Task: estimate the r2SCAN meta-GGA result for Ac2InS6Sc (space group P21/c).
Answer: convex hull distance ΔE_hull 3 meV per atom, cohesive energy E_c 5.16 eV per atom, calculated density 5.50 g/cc and formation energy per atom including spin-orbit coupling -2.037 eV per atom

Q: What does r2SCAN meta-GGA give for CuCrHfS4 (space group Imma)?
A: The convex hull distance ΔE_hull is 0.0 meV per atom, the cohesive energy E_c is 4.91 eV per atom, the calculated density is 5.37 g/cc and the formation energy per atom including spin-orbit coupling is -1.252 eV per atom.

Q: What does r2SCAN+rVV10 give for Cl6DyRb3 (space group P21/c) (remark: 4f levels left out)?
A: The convex hull distance ΔE_hull is 20 meV per atom and the calculated density is 3.18 g/cc.

Q: What does r2SCAN+U give for LiMnPaO5 (space group C2/c)?
A: The convex hull distance ΔE_hull is 137 meV per atom, the calculated density is 7.32 g/cc and the formation energy per atom including spin-orbit coupling is -2.792 eV per atom.

In experiments on AlAsO4 (trigonal, P3121), the density is 3.25 g/cm³ (298 K).
Q: What does r2SCAN meta-GGA give for AlAsO4 (space group Cmmm)?
A: The convex hull distance ΔE_hull is 11 meV per atom, the cohesive energy E_c is 5.14 eV per atom and the calculated density is 5.13 g/cc.

Task: estimate the r2SCAN+U+rVV10 result for Cl6CsCuPu (space group C2).
Answer: convex hull distance ΔE_hull 33 meV per atom, calculated density 4.03 g/cc and formation energy per atom including spin-orbit coupling -1.862 eV per atom

Q: What does r2SCAN+rVV10 give for Br6HNp (space group C2/m)?
A: The convex hull distance ΔE_hull is 39 meV per atom, the cohesive energy E_c is 3.04 eV per atom, the calculated density is 4.82 g/cc and the formation energy per atom including spin-orbit coupling is -1.040 eV per atom.

Q: What does r2SCAN+U give for Ba2GdO6U (space group C2/m)?
A: The convex hull distance ΔE_hull is 0.0 meV per atom and the calculated density is 7.58 g/cc.